Calculated properties

Formula, Symmetry, Functional, Result
Nb2Ni2Zn3, C2/m, MACE-MPA-0 (machine-learned potential), cell volume (Z = 2) 201.1 Å³
SrNiLiGa, R3m, GGA-PBEsol, cell volume (hexagonal axes) 243.3 Å³; number of atoms in the cell 12
olivine-type NaErGeO4, -, HSE06, cell volume 380.8 Å³; number of formula units Z 4; volume per atom 13.60 Å³
V3CoNi3Si5, R3m, GGA-PBEsol, cell volume (hexagonal axes) 473.5 Å³; number of atoms in the cell 36
barium indate (Ba2In2O5), C2/m, GGA-PBEsol, cell volume 303.7 Å³; number of formula units Z 2; volume per atom 16.87 Å³
InAl3O6, Cm, PET-OMat-S (machine-learned potential), cell volume 217.4 Å³; number of formula units Z 2
Rb2NaLaSb2, Ibam, r²SCAN, cell volume (Z = 4) 1020 Å³; volume per atom 42.49 Å³
NiIrO4, Cmmm, r2SCAN+U, cell volume (12 atoms) 124.3 Å³
VNbC2, P-6m2, GGA-PBE, cell volume 42.04 Å³; number of formula units Z 1
Sr2As2O2Te3, C2/m, r²SCAN, cell volume (18 atoms) 463.3 Å³
Pt5Ni3, Cmm2, MEAM (force field), cell volume (Z = 2) 218.0 Å³
RbBaBi, P63/mmc, r²SCAN, cell volume 254.9 Å³; number of formula units Z 2
Li2F, P-3m1, r²SCAN, cell volume (3 atoms) 35.54 Å³
alpha-MoB2, P6/mmm, GGA-PBEsol, cell volume (3 atoms) 25.84 Å³; volume per atom 8.613 Å³
Rb2CaCd2Te4, C2/m, MACE-MPA-0 (machine-learned potential), cell volume 685.0 Å³; number of atoms in the cell 18; volume per atom 38.05 Å³
Fe3Sn2, R-3m, SevenNet-l3i5 (machine-learned potential), "cell volume (hexagonal axes, 30 atoms) 488.2 Å³; volume per atom 16.27 Å³"